We ran r2SCAN on MnPd6Pt [#225] and found that its magnitude of the Mn spin magnetic moment with spin-orbit coupling is 4.29 μ_B, its magnitude of the Pd spin magnetic moment with spin-orbit coupling is 0.24 μ_B, its magnitude of the Pt spin magnetic moment with spin-orbit coupling is 0.27 μ_B and its total spin moment M_spin with spin–orbit coupling (SOC) is 6.02 μB per formula unit.